Hf3SnO8 (P-43m) by PET-OMat-S+D3(BJ) (machine-learned potential) → unit cell volume 132.6 Å³, number of atoms in the cell 12, volume per atom 11.05 Å³
TlO(CH4N2)(CH4PO3N2)(CH5PO3N2)2(OH)2 (P1) by r2SCAN+rVV10 → unit cell volume (Z = 1) 429.1 Å³
Pt2Rh (I4/mmm) by DFT (PBEsol) → unit cell volume (Z = 2) 87.14 Å³
ErRu2P2 (I4/mmm) by r2SCAN meta-GGA → unit cell volume 152.9 Å³, number of formula units Z 2
TiRuO4 (Cmmm) by r2SCAN meta-GGA → unit cell volume 127.0 Å³, number of formula units Z 2
Pb2SnSSe2 (Imm2) by r2SCAN meta-GGA → unit cell volume 335.5 Å³, number of atoms in the cell 12, volume per atom 27.95 Å³
Ho3AlS6 (Cmc21) by r2SCAN+rVV10 → unit cell volume 886.4 Å³, number of atoms in the cell 40
Pd2Ga2O7 (C2/m) by r2SCAN meta-GGA → unit cell volume (Z = 4) 574.2 Å³
KRb2F3 (I4/mmm) by HSE06 hybrid DFT → unit-cell volume 357.7 Å³, number of atoms in the cell 12, volume per atom 29.81 Å³
AgZnCdTlS4 (I-4) by DFT (PBEsol) → unit-cell volume (16 atoms) 372.6 Å³
SnSe2 (P21/c) by r2SCAN+D3(BJ) → unit cell volume 765.7 Å³, number of formula units Z 8
MgPtGa (P63/mmc) by BEEF-vdW → unit cell volume 101.3 Å³, number of formula units Z 2, volume per atom 16.88 Å³
PtVS2 (P63/mmc) by r2SCAN meta-GGA → unit cell volume 124.1 Å³, number of formula units Z 2, volume per atom 15.51 Å³
Ba2Mn2As2O (P63/mmc) by r2SCAN meta-GGA (remark: not the ground state) → unit cell volume (Z = 2) 342.4 Å³, volume per atom 24.46 Å³
LiTiO2 (P4/mmm) by DFT (PBEsol) → volume of the unit cell (4 atoms) 34.01 Å³
Lu2ZnO4 (Pnma) by r2SCAN meta-GGA → volume of the conventional unit cell (28 atoms) 372.7 Å³